First-principles data

hexagonal C2 Ga1 V3 in P6$_3$/mmc
functional: DFT (PBEsol)
calculated bandgap energy: 0.00 eV

tetragonal Al1 Ga1 Mn1 Ti1 in I4/mmm
functional: LDA (VWN)
calculated bandgap energy: 0.00 eV

tetragonal Bi1 F1 Mg1 O2 in P4mm
functional: r²SCAN+rVV10
calculated bandgap energy: 2.67 eV

tetragonal Ca1 F4 Tl2 in I4/mmm
functional: r2SCAN meta-GGA
calculated bandgap energy: 4.30 eV

tetragonal Nb1 Pt1 Si2 in P4/nmm, lattice fixed to that of NbNiSi$_2$
functional: r2SCAN meta-GGA
calculated bandgap energy: 0.00 eV

orthorhombic Cs1 Cu2 Se4 V1 in Ama2
functional: an optimally tuned hybrid with spin-orbit coupling
calculated bandgap energy: 2.17 eV

trigonal Al1 As2 In2 P1 in P3m1, 3 GPa
functional: HSE06 hybrid DFT
calculated bandgap energy: 1.44 eV

2H-BaNiO3 in P63/mmc
functional: HSE06 hybrid DFT
calculated bandgap energy: 3.33 eV

brownmillerite Ca$_2$Al$_2$O$_5$
functional: HSE06 hybrid DFT
calculated bandgap energy: 5.33 eV

tetragonal Ag1 La1 Sc1 in P4/nmm
functional: r2SCAN meta-GGA
calculated bandgap energy: 0.00 eV

KYCuBr5 in C2/c
functional: r²SCAN+rVV10
calculated bandgap energy: 2.30 eV

double perovskite Ba2MgWO6 in Fm-3m
functional: r²SCAN+D4
calculated bandgap energy: 3.34 eV

La2Sb2TeS in P4mm
functional: HSE06 hybrid DFT
calculated bandgap energy: 0.00 eV

triclinic C$_{10}$H$_{16}$O$_5$ in P-1
functional: HSE06 hybrid DFT
calculated bandgap energy: 5.81 eV

orthorhombic Bi1 Cu1 S3 Sr1 in Cmcm
functional: DD-RSH-CAM
calculated bandgap energy: 2.40 eV

trigonal Ta1 Ti1 W1 in P3m1
functional: r2SCAN meta-GGA
calculated bandgap energy: 0.00 eV

rhombohedral Bi2 Pa1 Rb1 in R-3m
functional: HSE06 hybrid DFT
calculated bandgap energy: 1.23 eV

pyrochlore Bi$_2$Pt$_2$O$_7$
functional: GW (G₀W₀@r²SCAN)
calculated bandgap energy: 1.93 eV

ScZr2InN in P4/mmm
functional: r2SCAN meta-GGA
calculated bandgap energy: 0.00 eV

chalcopyrite LiGaTe2 in I-42d
functional: HSE06+D3
calculated bandgap energy: 2.42 eV
measured: band gap = 2.31 eV (chalcopyrite)

zincblende MgS
functional: HSE06+D3
calculated bandgap energy: 4.73 eV

orthorhombic As1 Ge1 P1 Zn1 in I2$_1$2$_1$2$_1$
functional: HSE06 hybrid DFT
calculated bandgap energy: 1.63 eV

tetragonal Ti1 Zn5 Zr4 in P4/mmm
functional: TASK
calculated bandgap energy: 0.00 eV

triclinic CH$_7$Al$_3$O in P-1
functional: HSE06+D3(BJ)
calculated bandgap energy: 3.03 eV